{"compound": "IrP2", "space_group": "P21/c", "method": "PET-OMAD-S (machine-learned potential)", "unit cell volume [Å³]": 180.7, "number of formula units Z": 4, "volume per atom [Å³]": 15.06}
{"compound": "GeMg2O8Sn2", "space_group": "C2", "method": "HSE06", "cell volume V [Å³]": 304.3, "number of atoms in the cell": 26, "volume per atom [Å³]": 11.70}
{"compound": "ClGeS3", "space_group": "R32", "method": "r²SCAN+D4", "unit cell volume (hexagonal axes) [Å³]": 873.3, "number of formula units Z": 6}
{"compound": "HK2S4SbZn", "space_group": "P-1", "method": "r2SCAN", "unit cell volume [Å³]": 445.7, "number of formula units Z": 2, "volume per atom [Å³]": 24.76}
{"compound": "AlTlBi2", "space_group": "I-42d", "method": "r2SCAN", "cell volume V [Å³]": 582.6, "number of formula units Z": 4, "volume per atom [Å³]": 36.41}
{"compound": "Ru2S5Sr", "space_group": "P2_1", "method": "r2SCAN", "cell volume (Z = 2) [Å³]": 310.4, "volume per atom [Å³]": 19.40}
{"compound": "FeHfRh2", "space_group": "P4/mmm", "method": "PBEsol", "remark": "not the ground state", "cell volume [Å³]": 58.44, "number of formula units Z": 1}
{"compound": "FePtCo6", "space_group": "P4/mmm", "method": "EAM (force field)", "cell volume (8 atoms) [Å³]": 92.01}
{"compound": "BiCoNb3", "space_group": "P2_1/m", "method": "r²SCAN+rVV10", "conventional cell volume [Å³]": 183.9, "number of formula units Z": 2}
{"compound": "Ba2Ca3N6Si2", "space_group": "C2/c", "method": "r2SCAN", "unit cell volume (Z = 4) [Å³]": 844.0}
{"compound": "Sr2SnO4", "space_group": "Cmce", "method": "MACE-MPA-0 (machine-learned potential)", "cell volume V (Z = 4) [Å³]": 429.5}
{"compound": "AuCu7", "space_group": "Fm-3m", "method": "MACE-MPA-0 (machine-learned potential)", "cell volume V [Å³]": 412.6, "number of formula units Z": 4, "volume per atom [Å³]": 12.89}
{"compound": "LiPbPd6", "space_group": "P6_3/mmc", "method": "r2SCAN", "cell volume V [Å³]": 252.5, "number of formula units Z": 2, "volume per atom [Å³]": 15.78}
{"compound": "Au4Sr3", "space_group": "R-3", "method": "PBEsol", "unit cell volume (hexagonal axes, Z = 6) [Å³]": 1082}
{"compound": "H2Mn2O7Sr3", "space_group": "C2", "method": "r²SCAN+rVV10", "unit cell volume [Å³]": 325.6, "number of formula units Z": 2}
{"compound": "Co2Ge2Hf", "space_group": "I4/mmm", "method": "PBEsol", "unit cell volume [Å³]": 140.2, "number of formula units Z": 2}
{"compound": "AsGaPTl", "space_group": "Pmm2", "method": "AM05", "unit cell volume [Å³]": 101.6, "number of formula units Z": 1}
{"compound": "perovskite-type BCeRh3", "method": "LDA", "unit cell volume (Z = 1) [Å³]": 71.88}
{"compound": "CaO5SiTc", "space_group": "C2/c", "method": "r2SCAN", "volume of the unit cell (32 atoms) [Å³]": 379.5}
{"compound": "FeGa5Hf", "space_group": "P4/mmm", "method": "HSE06", "volume of the unit cell (Z = 1) [Å³]": 110.5}
{"compound": "MgSnO2", "space_group": "P4mm", "method": "MACE-MPA-0+D3(BJ) (machine-learned potential)", "unit cell volume [Å³]": 68.52, "number of formula units Z": 1}
{"compound": "Al2TaZn", "space_group": "P4/mmm", "method": "BLYP", "unit cell volume (Z = 1) [Å³]": 64.95, "volume per atom [Å³]": 16.24}
{"compound": "CrGa4", "space_group": "Immm", "method": "PBE", "remark": "not the ground state", "cell volume V [Å³]": 187.3, "number of atoms in the cell": 10}
{"compound": "AlMoSi", "space_group": "P3_212", "method": "PET-OMat-S (machine-learned potential)", "unit cell volume (Z = 3) [Å³]": 129.4}